Rb2KPdF6 in I4/m
functional: DFT-HSE06
unit cell volume: 367.5 Å³
number of atoms in the cell: 20

Ba2LuRhO6 in Fm-3m
functional: DFT-r2SCAN
unit-cell volume (40 atoms): 564.0 Å³

Mo3RhAl4 in Cmmm
functional: DFT-r2SCAN
unit-cell volume: 235.1 Å³
number of formula units Z: 2

TlHgCl3 in Pnma
functional: BLYP
remark: it relaxed far from the starting structure
unit-cell volume: 777.4 Å³
number of formula units Z: 4